Computed values

formula, symmetry, system, method, change in volume [%]
Sr2BiSbO6, "R-3, no. 148", under an applied pressure of 12 GPa, DFT-HSE06, -7.404